formula  symmetry  system  theory  remark  heat of formation [eV/atom]
SnVF5  Immm  spins ferromagnetic  GAM  doubtful: it includes the strain energy of another functional's geometry  -2.66
KRbMgZn2Se4  Cm  -  AM05  doubtful: it includes the strain energy of another functional's geometry  -0.97
YBiOS2  No. 129  -  r2SCAN  -  -1.92
RbYPt4  No. 166  -  PBEsol  -  -0.61
Li2PdGa  F-43m  -  r2SCAN  -  -0.54
Ag2CdSnTe2Se2  No. 1  -  r²SCAN+rVV10  -  -0.30
ScHf3V8  No. 8  -  r2SCAN  -  0.06
IrGe2  No. 140  -  r2SCAN  -  -0.12
CaCu2AlSi  Imm2  -  r2SCAN  -  -0.34
IrRh7  Fm-3m  -  PBEsol  -  -0.01
Y4Si2O7S3  No. 141  -  r2SCAN  -  -3.17
Pd3Ge  No. 71  -  r2SCAN  -  -0.35
CaFeOS  No. 36  -  HSE06  -  -2.00
K2YPuTe4  No. 10  -  r²SCAN+rVV10  -  -1.56
IrAu3  No. 139  -  RPA@r²SCAN  -  0.37
YNi4Zn2  No. 139  -  r2SCAN  -  -0.26
half-Heusler HfPtPb  No. 216  -  PBEsol  -  -0.67
Cd2GeSe4  No. 121  -  HSE06  -  -0.57
MnPbO3  No. 148  -  HSE06  doubtful: it relaxed to a cell whose proportions differ from the given one's by over 8%  -1.49
Ca2Ge2TeSe3  No. 6  -  r2SCAN  -  -1.08
Y4SnSb3  No. 221  -  r²SCAN+rVV10  -  -1.21
HfPt3Zr4N2  No. 69  -  PBEsol  -  -0.55
Ca2Eu2In2N  No. 141  -  r2SCAN  -  -0.78
Co3Zn  Pm-3m  -  r2SCAN  -  0.07